{"formula": "Zr2Ni2IrPtAl2", "sg": "P-4m2", "xc": "r²SCAN", "Pt 5d orbital occupancy per atom": 8.9, "occupied Pt 5d band centre relative to EF [eV]": -4.42, "Al 3p orbital occupancy per atom": 2.5, "occupied Al 3p band centre relative to EF [eV]": -3.74}
{"formula": "Sc5Ni4Pd", "sg": "P4/mmm", "xc": "r²SCAN", "Sc 3d orbital occupancy per atom": 1.9, "occupied Sc 3d band centre relative to EF [eV]": -2.25, "Ni 3d orbital occupancy per atom": 8.9, "occupied Ni 3d band centre relative to EF [eV]": -2.12, "Pd 4d orbital occupancy per atom": 9.3, "occupied Pd 4d band centre relative to EF [eV]": -3.72}
{"formula": "AgZn3Al", "sg": "Cm", "xc": "r²SCAN", "Ag 4d orbital occupancy per atom": 9.8, "occupied Ag 4d band centre relative to EF [eV]": -5.73, "Zn 3d orbital occupancy per atom": 10, "occupied Zn 3d band centre relative to EF [eV]": -8.00, "Al 3p orbital occupancy per atom": 3.1, "occupied Al 3p band centre relative to EF [eV]": -4.30}
{"formula": "FePt9Al2", "sg": "P4/mmm", "xc": "r²SCAN", "Fe 3d orbital occupancy per atom": 6.3, "occupied Fe 3d band centre relative to EF [eV]": -4.15, "Pt 5d orbital occupancy per atom": 9.0, "occupied Pt 5d band centre relative to EF [eV]": -3.65, "Al 3p orbital occupancy per atom": 2.1, "occupied Al 3p band centre relative to EF [eV]": -5.09}
{"formula": "Mg2IrGe2", "sg": "P4/mbm", "xc": "r²SCAN", "Ir 5d orbital occupancy per atom": 8.3, "occupied Ir 5d band centre relative to EF [eV]": -2.69, "Ge 4s orbital occupancy per atom": 1.5, "occupied Ge 4s band centre relative to EF [eV]": -9.23, "Ge 4p orbital occupancy per atom": 3.5, "occupied Ge 4p band centre relative to EF [eV]": -3.57}
{"formula": "Sc3Co", "sg": "Immm", "xc": "r²SCAN", "Sc 3d orbital occupancy per atom": 1.9, "occupied Sc 3d band centre relative to EF [eV]": -1.22, "Co 3d orbital occupancy per atom": 7.9}
{"formula": "BaCo2Ge2", "sg": "Fddd", "xc": "r²SCAN", "Ba 5p orbital occupancy per atom": 6.0, "occupied Ba 5p band centre relative to EF [eV]": -13.42, "Co 3d orbital occupancy per atom": 8.0, "occupied Co 3d band centre relative to EF [eV]": -1.91, "Ge 4s orbital occupancy per atom": 1.6, "occupied Ge 4s band centre relative to EF [eV]": -8.87}
{"formula": "Na2SrNpF8", "sg": "I-4m2", "xc": "r2SCAN+U", "Np 6d orbital occupancy per atom": 1.1, "band center ε_6d − E_VBM of occupied Np states [eV]": -4.26, "Np 5f orbital occupancy per atom": 3.6, "band center ε_5f − E_VBM of occupied Np states [eV]": -0.63, "F 2p orbital occupancy per atom": 5.6, "band center ε_2p − E_VBM of occupied F states [eV]": -3.20}
{"formula": "K2ZnPo2", "sg": "Ibam", "xc": "r2SCAN+rVV10", "K 3p orbital occupancy per atom": 6.0, "band center ε_3p − E_VBM of occupied K states [eV]": -13.96, "Zn 3d orbital occupancy per atom": 10, "band center ε_3d − E_VBM of occupied Zn states [eV]": -6.62, "Po 6p orbital occupancy per atom": 5.2, "band center ε_6p − E_VBM of occupied Po states [eV]": -1.23}
{"formula": "NdCoIn5", "sg": "P4/mmm", "xc": "r²SCAN", "Nd 5d orbital occupancy per atom": 2.6, "occupied Nd 5d band centre relative to EF [eV]": -2.39, "Co 3d orbital occupancy per atom": 8.0, "occupied Co 3d band centre relative to EF [eV]": -1.37, "In 5s orbital occupancy per atom": 1.1, "occupied In 5s band centre relative to EF [eV]": -5.74}
{"formula": "Sr4HgTl3", "sg": "I4/mmm", "xc": "r²SCAN", "Hg 5d orbital occupancy per atom": 10, "occupied Hg 5d band centre relative to EF [eV]": -7.47, "Tl 6s orbital occupancy per atom": 1.7, "occupied Tl 6s band centre relative to EF [eV]": -6.48, "Tl 6p orbital occupancy per atom": 2.8, "occupied Tl 6p band centre relative to EF [eV]": -1.09}
{"formula": "Pd3Pt", "sg": "Cmmm", "xc": "r²SCAN", "Pd 4d orbital occupancy per atom": 9.2, "occupied Pd 4d band centre relative to EF [eV]": -2.65, "Pt 5d orbital occupancy per atom": 8.9, "occupied Pt 5d band centre relative to EF [eV]": -3.10}
{"formula": "YInWO6", "sg": "P42nm", "xc": "r²SCAN", "Y 4d orbital occupancy per atom": 1.1, "band center ε_4d − E_VBM of occupied Y states [eV]": -2.98, "In 5s orbital occupancy per atom": 0.5, "band center ε_5s − E_VBM of occupied In states [eV]": -5.34, "In 5p orbital occupancy per atom": 0.7, "band center ε_5p − E_VBM of occupied In states [eV]": -3.66}
{"formula": "Tl2PuSe3", "sg": "C2/m", "xc": "r2SCAN+rVV10", "Tl 6s orbital occupancy per atom": 1.9, "band center ε_6s − E_VBM of occupied Tl states [eV]": -4.28, "Tl 6p orbital occupancy per atom": 1.0, "Pu 6d orbital occupancy per atom": 2.3, "Pu 5f orbital occupancy per atom": 5.1, "band center ε_5f − E_VBM of occupied Pu states [eV]": -1.55}
{"formula": "EuAlTeO6", "sg": "P312", "xc": "r²SCAN", "Te 5s orbital occupancy per atom": 0.7, "band center ε_5s − E_VBM of occupied Te states [eV]": -9.09, "Te 5p orbital occupancy per atom": 1.3, "band center ε_5p − E_VBM of occupied Te states [eV]": -5.23, "O 2p orbital occupancy per atom": 5.0, "band center ε_2p − E_VBM of occupied O states [eV]": -2.35}
{"formula": "V2RuIr", "sg": "P21/m", "xc": "r²SCAN", "V 3d orbital occupancy per atom": 3.8, "occupied V 3d band centre relative to EF [eV]": -2.35, "Ru 4d orbital occupancy per atom": 7.3, "occupied Ru 4d band centre relative to EF [eV]": -3.01, "Ir 5d orbital occupancy per atom": 7.9, "occupied Ir 5d band centre relative to EF [eV]": -3.66}
{"formula": "rubidium hexafluorobromate(V)", "sg": "R-3m", "xc": "r²SCAN", "Rb 4p orbital occupancy per atom": 6.0, "band center ε_4p − E_VBM of occupied Rb states [eV]": -7.29, "Br 4p orbital occupancy per atom": 2.2, "band center ε_4p − E_VBM of occupied Br states [eV]": -7.07, "F 2p orbital occupancy per atom": 5.4, "band center ε_2p − E_VBM of occupied F states [eV]": -2.67}
{"formula": "CuInZrSe2S", "sg": "Cmcm", "xc": "r²SCAN", "Cu 3d orbital occupancy per atom": 9.7, "band center ε_3d − E_VBM of occupied Cu states [eV]": -2.72, "In 5s orbital occupancy per atom": 1.8, "band center ε_5s − E_VBM of occupied In states [eV]": -3.47, "In 5p orbital occupancy per atom": 1.0, "Zr 4d orbital occupancy per atom": 2.8}
{"formula": "BaTh(PO4)2", "sg": "C2", "xc": "r²SCAN", "P 3p orbital occupancy per atom": 1.0, "band center ε_3p − E_VBM of occupied P states [eV]": -4.64, "O 2p orbital occupancy per atom": 5.0, "band center ε_2p − E_VBM of occupied O states [eV]": -2.34}
{"formula": "CaPd3", "sg": "I4/mmm", "xc": "r²SCAN", "Pd 4d orbital occupancy per atom": 9.5, "occupied Pd 4d band centre relative to EF [eV]": -2.17}
{"formula": "TlCm5Se8", "sg": "I-4", "xc": "r2SCAN+rVV10", "Se 4p orbital occupancy per atom": 4.5, "band center ε_4p − E_VBM of occupied Se states [eV]": -2.66}
{"formula": "In4B6O15", "sg": "R3", "xc": "r²SCAN", "In 5s orbital occupancy per atom": 0.5, "band center ε_5s − E_VBM of occupied In states [eV]": -5.48, "In 5p orbital occupancy per atom": 0.7, "band center ε_5p − E_VBM of occupied In states [eV]": -4.05, "B 2p orbital occupancy per atom": 1.0, "band center ε_2p − E_VBM of occupied B states [eV]": -4.47}
{"formula": "TaRuRhIn", "sg": "F-43m", "xc": "r²SCAN", "In 5s orbital occupancy per atom": 1.1, "occupied In 5s band centre relative to EF [eV]": -7.45, "In 5p orbital occupancy per atom": 2.3, "occupied In 5p band centre relative to EF [eV]": -4.21}
{"formula": "Cs3Au3As2", "sg": "R-3m", "xc": "r2SCAN+rVV10", "Cs 5p orbital occupancy per atom": 6.0, "band center ε_5p − E_VBM of occupied Cs states [eV]": -9.33, "Au 5d orbital occupancy per atom": 9.8, "band center ε_5d − E_VBM of occupied Au states [eV]": -3.46, "As 4s orbital occupancy per atom": 1.7, "band center ε_4s − E_VBM of occupied As states [eV]": -10.13}
{"formula": "CuNb2Te4", "sg": "Pm", "xc": "r²SCAN", "Cu 3d orbital occupancy per atom": 9.8, "occupied Cu 3d band centre relative to EF [eV]": -2.70, "Nb 4d orbital occupancy per atom": 4.3, "occupied Nb 4d band centre relative to EF [eV]": -2.18, "Te 5s orbital occupancy per atom": 1.8, "occupied Te 5s band centre relative to EF [eV]": -11.46}
{"formula": "LaIn4SnS8", "sg": "R3m", "xc": "r2SCAN+rVV10", "La 5d orbital occupancy per atom": 1.5, "La 4f orbital occupancy per atom": 0.2, "occupied La 4f band centre relative to EF [eV]": -2.78, "In 5s orbital occupancy per atom": 1.0, "occupied In 5s band centre relative to EF [eV]": -6.79, "In 5p orbital occupancy per atom": 1.5}
{"formula": "La2Pt4GeSb3", "sg": "P-4m2", "xc": "r²SCAN", "Sb 5p orbital occupancy per atom": 3.3, "occupied Sb 5p band centre relative to EF [eV]": -4.20}
{"formula": "Cm(OH)2Cl", "sg": "P21/m", "xc": "r²SCAN", "Cm 6d PDOS per atom integrated over occupied states": 1.1, "centre of the filled Cm 6d band with respect to the valence band maximum [eV]": -3.05, "Cm 5f PDOS per atom integrated over occupied states": 7.1, "centre of the filled Cm 5f band with respect to the valence band maximum [eV]": -0.72, "O 2p orbital occupancy per atom": 4.9, "band center ε_2p − E_VBM of occupied O states [eV]": -3.07}
{"formula": "CsPaUO6", "sg": "Imma", "xc": "r²SCAN", "Cs 5p orbital occupancy per atom": 6.0, "band center ε_5p − E_VBM of occupied Cs states [eV]": -6.81, "Pa 6d orbital occupancy per atom": 1.5, "band center ε_6d − E_VBM of occupied Pa states [eV]": -2.78, "Pa 5f orbital occupancy per atom": 1.5, "band center ε_5f − E_VBM of occupied Pa states [eV]": -1.53}
{"formula": "Sc6AsP3S2", "sg": "C2/m", "xc": "r²SCAN", "P 3p orbital occupancy per atom": 4.1, "occupied P 3p band centre relative to EF [eV]": -3.41, "S 3p orbital occupancy per atom": 4.8, "occupied S 3p band centre relative to EF [eV]": -5.05}
{"formula": "LaRh3As", "sg": "I4mm", "xc": "r²SCAN", "As 4s orbital occupancy per atom": 1.5, "occupied As 4s band centre relative to EF [eV]": -12.12, "As 4p orbital occupancy per atom": 3.3, "occupied As 4p band centre relative to EF [eV]": -4.63}
{"formula": "Sb2Si3O9", "sg": "P63/m", "xc": "r2SCAN+rVV10", "Sb 5s orbital occupancy per atom": 1.6, "band center ε_5s − E_VBM of occupied Sb states [eV]": -5.55, "Sb 5p orbital occupancy per atom": 1.4, "band center ε_5p − E_VBM of occupied Sb states [eV]": -3.88, "Si 3p orbital occupancy per atom": 0.9, "band center ε_3p − E_VBM of occupied Si states [eV]": -5.32}